Computed values

Crystal	Space group	Functional	Cell volume V (36 atoms) [Å³]
Cs2PdF6	Fm-3m	r2SCAN meta-GGA	731.9